First-principles data

Formula & Space group & Theory & Result \\
\hline
TaVSn & Imma & r2SCAN+SOC & cell volume V (Z = 4) 209.0 Å³ \\
NiCu4Al2 & R-3m & SevenNet-l3i5 (machine-learned potential) & unit-cell volume (hexagonal axes) 265.6 Å³; number of atoms in the cell 21 \\
rhombohedral Fe3O8 & R-3m & hybrid DFT (HSE06) & cell volume V (hexagonal axes) 356.4 Å³; number of formula units Z 3 \\
rhombohedral Gd2CF & R-3m & DFT (r2SCAN) & unit cell volume (hexagonal axes, 12 atoms) 202.4 Å³ \\
Cd8Zn3AuTe12 & P1 & r2SCAN+rVV10 & cell volume 777.4 Å³; number of atoms in the cell 24 \\
cubic InIrNbLi & F-43m & DFT-LDA & cell volume V 243.4 Å³; number of formula units Z 4 \\
orthorhombic InNiPdSb & Pmn2_1 & DFT (PBEsol) & volume of the conventional unit cell (Z = 2) 142.3 Å³ \\
KAsF6 & P312 & r2SCAN+rVV10 & unit cell volume (8 atoms) 131.4 Å³ \\
monoclinic InAl3Sc2Te8 & C2/m & DFT (PBEsol) & unit cell volume 824.2 Å³; number of formula units Z 2 \\
monoclinic SnGe4C & Cm & PET-OMAD-S (machine-learned potential) & unit-cell volume (12 atoms) 241.1 Å³ \\
orthorhombic ZrCuCsS3 & Cmcm & r2SCAN-L & volume of the conventional unit cell (Z = 4) 576.2 Å³ \\
monoclinic W4S5Se3 & Pm & rVV10 & cell volume V 241.6 Å³; number of formula units Z 1 \\
1T-HfS2 & P-3m1 & HSE06+D3(BJ) & volume of the unit cell (Z = 1) 62.77 Å³; volume per atom 20.92 Å³ \\
triclinic Al2MnSeS3 & P1 & DFT (r2SCAN) & volume of the conventional unit cell (7 atoms) 158.3 Å³ \\
hexagonal V3CdMgO8 & P6_3mc & PBE+U & conventional cell volume 307.3 Å³; number of formula units Z 2 \\
orthorhombic Mo3B4 & Immm & DFT (PBEsol) & unit cell volume 132.9 Å³; number of atoms in the cell 14 \\